- triclinic As2Se3 (P-1), interstitial H atom: r2SCAN+rVV10 with HSE06 band edges ZPL (e⁻ capture at q = 0) 1.14 eV, E_rel (e⁻ capture at q = 0) 1.07 eV
- tetragonal YRh4P3 (P4/mmm), lattice fixed to that of CaRh4P3: r2SCAN phonon-limited basal-plane resistivity at 300 K 34.59 μΩ cm, ρ_c (phonon-limited, 300 K) 27.37 μΩ cm, total EPC strength λ 0.335, electronic mean free path at T = 300 K 7.059 nm
- BaSn2 (I41/amd): r2SCAN N_5d(E_F) of Ba in states/(eV·Ba atom) 0.38, N_5s(E_F) of Sn in states/(eV·Sn atom) 0.076, N_5p(E_F) of Sn in states/(eV·Sn atom) 0.39
- trigonal RbLiNbCl6 (P-31c): r2SCAN+rVV10 absolute difference between majority- and minority-spin VBM energies 2.60 eV, conduction band edge splitting ΔE_c between spin channels 0.44 eV
- LiScPtSn (F-43m), +2% biaxial strain in the (001) plane: r2SCAN mean atomic volume 17 Å3/atom
- LaBiO2Te (I4mm), at 300 K: r2SCAN percentage ratio of third-order to harmonic forces under classical thermal sampling 18, percentage share of four-phonon interactions in the scattering of heat-conducting phonons 18, coherences' conductivity κ_C as a percentage of total lattice thermal conductivity 11
- orthorhombic Nb2IrZn (Pmmm): r2SCAN Nb 4d PDOS per atom integrated over occupied states 4.4, band center ε_4d − E_F of occupied Nb states -2.36 eV, Ir 5d PDOS per atom integrated over occupied states 7.9, band center ε_5d − E_F of occupied Ir states -3.27 eV, Zn 3d PDOS per atom integrated over occupied states 9.9, band center ε_3d − E_F of occupied Zn states -7.34 eV
- h-BN, Ge substituting for B: HSE06 (remark: The perfect crystal gains by a distortion that a defect or a carrier set off in another calculation, so it is probably unstable at 0 K, and these numbers are for the undistorted form) transition level ε(+/0) measured from the VBM 2.09 eV, transition level ε(+/0) measured down from the CBM 2.79 eV, transition level ε(0/-) measured from the VBM 2.80 eV, transition level ε(0/-) measured down from the CBM 2.07 eV
- orthorhombic Ta5Fe (Cmmm): MACE-MPA-0 (machine-learned potential) frequency of the lowest Γ-point optical mode (negative values denote imaginary frequencies) 87.90 cm⁻¹
- triclinic Mg4Zr13O30 (120) (P1): r2SCAN specific surface energy 1.1 J/m^2
- Dy2ZnS4 (Pnma), Sm on Dy's site, site 4c at 0.23 0.25 0.49, in the growth that favours it most: r2SCAN with HSE06 band edges E_form (E_F at midgap) 0.13 eV
- Aurivillius-phase CaBi2Ta2O9 (Cmc2_1): HSE06 calculated smallest direct gap 4.30 eV
- Sr2NiB10 (Pbam): r2SCAN intraband plasma frequency 1.29 eV, root-mean-square Fermi velocity 3.23 ×10⁵ m/s, ρ·λ 102 ×10⁻¹⁶ Ω m², plasma frequency along the direction where it is lowest 0.94 eV, Drude plasma energy (maximum over directions) 1.59 eV, product of resistivity and electron mean free path along the most favourable axis 68.1 ×10⁻¹⁶ Ω m²
- hexagonal SmPd2Al3 (P6/mmm): r2SCAN zz component of the Pd electric-field-gradient tensor in its principal axis system -1.73 ×10²¹ V/m², EFG asymmetry parameter η at the Pd site 0.00, Pd NQCC (absolute value) 27.6 MHz, highest ν_NQR(Pd) 8.27 MHz, zz component of the Al electric-field-gradient tensor in its principal axis system -1.92 ×10²¹ V/m², EFG asymmetry parameter η at the Al site 0.46
- C10H12IN5O3 (P21): r2SCAN+rVV10 splitting of the top two valence bands 0.03 eV
- trigonal RhPtNiAl3 (P3m1), -4.5% (0001) biaxial strain: BEEF-vdW mean atomic volume 13 Å3/atom
- rhombohedral CaSc2TiO6 (R3), Ti on the Sc site, 3a site at x = 0, y = 0, z = 0.22, growth conditions giving the lowest defect formation energy: r2SCAN with HSE06 band edges (remark: further charges may be stable) ΔE_f(q = +1) with the Fermi energy at the VBM -4.25 eV, ΔE_f(q = 0) with the Fermi energy at the VBM -0.04 eV
- monoclinic K2DyHoSe4 (P2/m): r2SCAN+rVV10 mean atomic volume 28 Å3/atom
- MnC6H2O4N2·2H2O (P-1): r2SCAN+rVV10 N 2p PDOS per atom integrated over occupied states 3.3, nitrogen 2p band centre (filled states only, valence band top at zero) -5.95 eV, H 1s PDOS per atom integrated over occupied states 0.4, hydrogen 1s band centre (filled states only, valence band top at zero) -8.26 eV
- MgGeIn2Ga2O8 (Cm): r2SCAN calculated band gap 1.5 eV
- rhombohedral LuTlPo2 (R-3m): HSE06 calculated band gap 0.9 eV
- wurtzite GaN (P63mc), interstitial Mg, in the growth that favours it most: r2SCAN with HSE06 band edges (remark: further charges may be stable) ΔE_f(q = +2) with the Fermi energy at the VBM -0.24 eV, ΔE_f(q = +1) with the Fermi energy at the VBM 2.85 eV, ΔE_f(q = 0) with the Fermi energy at the VBM 6.02 eV
- orthorhombic GeF2 (P2_12_12_1): r2SCAN and r2SCAN+rVV10 (remark: signs depend on the cell's orientation) electronic term of the EO tensor element r63 0.11 pm/V, electronic term of the EO tensor element r52 0.11 pm/V, electronic term of the EO tensor element r41 0.10 pm/V
- tetragonal VMoO5 (001) (P4/n), O-terminated, with V and 4 O beneath, from the bulk band edges: r2SCAN+rVV10 surface electron affinity χ 5.7 eV
- tetragonal K2Bi2O2SSe (P4mm): r2SCAN+D3(BJ) frequency of the lowest Γ-point optical mode (negative values denote imaginary frequencies) -57.99 cm⁻¹
- trigonal RaPt2O6 (P-31m): r2SCAN abs(m_spin) on Pt (SOC) 0.28 Bohr magnetons, abs(m_spin) on O (SOC) 0.15 Bohr magnetons
- ReO3-type ScF3: r2SCAN with HSE06 band edges (remark: only lower bounds) n-type doping limit below the CBM -0.08 eV
- tetragonal Mg4Te3Se (P-4m2), gap: G0W0, wavelength: 589, thickness: 10000: an independent-particle absorption spectrum (r2SCAN, shifted to G0W0's gap) calculated energy of the absorption threshold above the fundamental gap 0.06 eV, 589 nm refractive index 2.20, birefringence at 589 nm 0.011
- tetragonal Cs2SeBr4Cl2 (I4/mmm): r2SCAN+rVV10 average QTAIM atomic volume of Cs 36.2 Å^3, average QTAIM atomic volume of Se 15.0 Å^3, average QTAIM atomic volume of Br 35.6 Å^3, average QTAIM atomic volume of Cl 31.3 Å^3
- boron arsenide (110) [F-43m] with a TmAu (110) [Pm-3m] overlayer: r2SCAN+rVV10 with HSE06 band edges (remark: this method failed a lab check: a barrier's change between two metals on one substrate; 4f levels left out) n-type barrier height 1.54 eV, p-type barrier height 0.22 eV
- tetragonal Ga2Se3 (I4_1md): r2SCAN and r2SCAN+rVV10 static relative permittivity 8
- β-Ga2O3 (C2/m), S substituting for O complexed with Li substituting for Ga: r2SCAN metastable transition level ε(3+/2+) measured from the VBM 0.76 eV, metastable transition level ε(2+/+) measured from the VBM 1.73 eV, metastable transition level ε(+/0) measured from the VBM 1.22 eV, metastable transition level ε(0/-) measured from the VBM 1.47 eV, metastable transition level ε(-/2-) measured from the VBM 1.79 eV